DFT results

K2TlBi2F10(101) slab [Pmmm, no. 47]; r2SCAN; surface ionization energy: 6.65 eV
CsNaCeSe3 [P21/m, no. 11]; r2SCAN+rVV10; electron density of states mass: 29 m_e; effective density of conduction states at 300 K: 3.8e+21 per cm³; distance to the next conduction band: 0.00 eV; hole mass: 4.7 m_e; hole density of states mass: 4.6 m_e; effective density of valence states at 300 K: 2.5e+20 per cm³
CsSrCuBr4 [P21/m]; r2SCAN+rVV10 shifted to the HSE06 gap; refractive index at 589 nm (along b): 1.82; refractive index at 589 nm (at 39° from a): 1.84; refractive index at 589 nm (at 17° from c): 1.86
CaAg2Zn4 [I4/mmm, no. 139]; r2SCAN; plasma frequency: 5.36 eV; rms Fermi velocity: 8.01 ×10⁵ m/s; resistivity times mean free path: 14.5 ×10⁻¹⁶ Ω m²; lowest plasma frequency: 5.20 eV; highest plasma frequency: 5.43 eV; resistivity times mean free path along best axis: 14.1 ×10⁻¹⁶ Ω m²
TiNi4Pt7 [P-1, no. 2]; r2SCAN; states at the Fermi level per eV per atom of its element (Ti 3d): 0.54; states at the Fermi level per eV per atom of its element (Ni 3d): 1.22; states at the Fermi level per eV per atom of its element (Pt 5d): 0.58
TiV3Te8 [R-3m, no. 166], spins up-up-down; LDA; largest spin moment on one atom: 0.297 μB; energy relative to the parallel start: 0.000 meV per V atom; density of states within about 0.4 eV of the Fermi level: 0.840 states/eV per atom; spin polarisation near the Fermi level: 15.91 %
RhSn [P6/mmm, no. 191]; r2SCAN; states at the Fermi level per eV per atom of its element (Rh 4d): 0.24; states at the Fermi level per eV per atom of its element (Sn 5s): 0.026; states at the Fermi level per eV per atom of its element (Sn 5p): 0.25
PtNi3Ge2Si2 [Amm2, no. 38]; SevenNet-0 (machine-learned potential); lowest optical phonon at the zone centre (negative if imaginary): 54.40 cm⁻¹
RhVSe4 [Pmn21, no. 31]; HSE06; calculated band gap: 0.00 eV
P63/mmc PtSb(10-10)/I4/mcm KN3(112) interface; r2SCAN+rVV10 (remark: this method failed a lab check: work of separation); work of separation: 0.28 J/m²
Ca4PBr5 [C2/m]; HSE06; calculated band gap: 2.88 eV
Fm-3m MgO(100)/Im-3m Fe(100) interface; r2SCAN+rVV10 (remark: this method missed its lab check); static permittivity of the film's bulk crystal along the normal: 9.38; electronic permittivity of the film's bulk crystal along the normal: 3.01
MoSBr [F-43m, no. 216]; HSE06; calculated least direct gap: 1.81 eV; calculated band gap with spin-orbit coupling: 1.74 eV
MnFe4Ru [F-43m, no. 216]; r2SCAN; field gradient Vzz (Mn): 0.00 ×10²¹ V/m²; field gradient Vzz (Fe): -6.90 ×10²¹ V/m²; field gradient's asymmetry (Fe): 0.00; field gradient Vzz (Ru): 0.00 ×10²¹ V/m²
Ag2NiVS4 [P-42m, no. 111]; r2SCAN shifted to the HSE06 gap; refractive index at 589 nm (across c): 3.53; refractive index at 589 nm (along c): 2.50
CsCuZrS3 [Cmcm, no. 63]; r2SCAN; formation energy: -1.51 eV/atom
FeNi3B2 [Fmm2, no. 42]; r2SCAN + spin-orbit coupling; magnetic anisotropy constant: 0.40 MJ/m³; magnetic anisotropy energy: 0.13 meV per magnetic atom; magnetic anisotropy field: 1.5 T; magnetic hardness parameter: 1.05; bound on the energy product: 92 kJ/m³; spin magnetisation: 0.68 T
RbTlSc2Te4 [P-6m2]; HSEsol; electron effective mass: 0.57 m_e
Fe2VSi(331) slab [Fm-3m, no. 225]; r2SCAN; work function: 4.08 eV
WMoSe4 [P-6m2]; HSE06 + spin-orbit coupling; undoped Seebeck coefficient (900 K): -91 μV/K
Zr2WMo [P4mm, no. 99]; r2SCAN; volume: 19.1 Å³/atom
D022 Pd3In, +2% biaxial strain in the (110) plane; r2SCAN; lowest optical phonon at the zone centre (negative if imaginary): 122.9 cm⁻¹
Ti7Pd9Sb9 [C2]; PBEsol; formation energy: -0.60 eV/atom
Rb2Pt3S4 [Fmmm], Sm on Pt's site, site 8e at 0.25 0.25 0, in the growth that favours it most; r2SCAN+rVV10 with HSE06 band edges; formation energy with Fermi level at valence band top (charge +1): 1.09 eV; formation energy with Fermi level at valence band top (charge 0): 2.64 eV
InSbS3 [Pnma, no. 62], Sb-site Sn (Sn_Sb), in the growth that favours it most; r2SCAN+rVV10 with HSE06 band edges (remark: further charges may be stable); formation energy with Fermi level in mid gap: 0.42 eV
Sc2UO6 [P42/mnm]; r2SCAN shifted to the HSE06 gap; refractive index at 589 nm (across c): 2.12; refractive index at 589 nm (along c): 2.25
Rb2Ac2ZrS6 [C2/m, no. 12]; r2SCAN+rVV10; electron mass (along b): 0.62 m_e; electron mass (at 12° from [101]): 0.83 m_e; electron mass (at 7° from [10−1]): 1.9 m_e
M'-LuTaO4, O 1s photoelectron line, reference: IrO2, in space group 136; r2SCAN; binding energy from the valence band top: 527.95 eV; binding energy shift: -2.05 eV; initial state part of the shift: -3.67 eV; screening part of the shift: 1.62 eV
rock salt PbSe, Pb-site Bi (Bi_Pb), in the growth that favours it most; r2SCAN+rVV10 with HSE06 band edges (remark: further charges may be stable); formation energy with Fermi level at valence band top (charge +1): -0.38 eV; formation energy with Fermi level at valence band top (charge 0): 0.34 eV
HfCoPt6 [Fm-3m, no. 225]; r2SCAN; shear modulus: 92 GPa; Young's modulus: 245 GPa
BaIrSnGe2 [I4mm, no. 107]; r2SCAN; resistivity times mean free path along worst axis: 24.8 ×10⁻¹⁶ Ω m²
Hg4ZnAs2I4 [I-4, no. 82]; r2SCAN+rVV10; calculated band gap: 1.16 eV